First-principles data

BaIrAlO6 [P-31m] was studied in r²SCAN, where its enthalpy of formation equals -1.7 eV per atom. Within r2SCAN+rVV10, C13H12Br2N4OPb [P-1] is found to have an O 2p electron count per atom (filled states) of 4.6, a normalized first moment of the occupied O 2p projected density of states about the VBM of -3.70 eV, a N 2p electron count per atom (filled states) of 3.4, a normalized first moment of the occupied N 2p projected density of states about the VBM of -4.85 eV, a H 1s electron count per atom (filled states) of 0.7 and a normalized first moment of the occupied H 1s projected density of states about the VBM of -6.18 eV. Within r²SCAN, Ba2MnZn2As2O2 [I4/mmm] (+1% biaxial strain in the (001) plane) is found to have an out-of-plane strain ε⊥ for the (001) orientation of -0.992 %. Within r2SCAN+rVV10 with HSE06 band edges, SiO2(100) (P41212) with a rock-salt LiF(100) overlayer is found to have a valence band offset Ev(LiF) − Ev(SiO2) of -1.29 eV and a conduction band offset Ec(LiF) − Ec(SiO2) of 3.00 eV. TlScF6 [R-3] was studied in r²SCAN, where its ρ_calc equals 4.927 g/cm3, its average nearest-neighbor distance equals 2.036 Å and its avg. NN distance at the Sc site (6 neighbors) equals 2.018 Å. MnSn2SbO8 [Cmmm] was studied in r2SCAN+U, where its DOS effective mass md* of the conduction band equals 2.0 m0, its conduction band effective density of states Nc at 300 K equals 7.1e+19 cm⁻³, its energy offset of the next same-spin conduction band equals 2.05 eV, its valence-band hole effective mass equals 4.0 m0, its valence band DOS mass equals 4.1 m0 and its effective density of states at the valence band edge at 300 K equals 2.1e+20 cm⁻³. WIr3 [Pmmn] was studied in r²SCAN, where its electronic density of states at the Fermi level N(EF) equals 0.53 per eV per atom. Within r2SCAN+rVV10, CsNpZrTe5 [Pmma] is found to have a magnetization M of 0.0 Bohr magnetons per atom.